Computed values

formula	space group	case	theory	remark	theoretical band gap [eV]
BaGa6Pd4	P-6m2	-	r2SCAN	-	0.00
Cl2H3Rb5	C2/m	(010) facet, 4.3 Å thick film	HSE06	doubtful: the cells may differ in a second way, such as a distortion that only some of them made, so their differences needn't come from the stated change	3.69
Ba3Ge4P6	P21/m	-	r2SCAN	-	0.75
ordered CdS0.25Se0.5Te0.25	I-42m	-	HSE06	-	1.51